First-principles data

Calculations on YScZn₃ (space group C2/m) with r2SCAN yield a unscreened plasma energy of free electrons of 2.75 eV, a least unscreened plasma energy over polarisations of 2.09 eV, a lowest plasmon of 12.73 eV, a plasmonic quality −ε1/ε2 at 633 nm of 0.49, a sunlight absorbed by an opaque piece of 38 % and a daylight through a 10 nm film of 28 %.